Computed values

SnSe doped to 10^19 cm⁻³ with sodium and grown at 700 °C with the anion chemical potential a fraction 1 of the way from the anion-poor to the anion-rich limit by VASP (PBEsol with hybrid band edges) (remark: in holes, at the solubility limit) → log₁₀(doping limit/cm⁻³) 20.44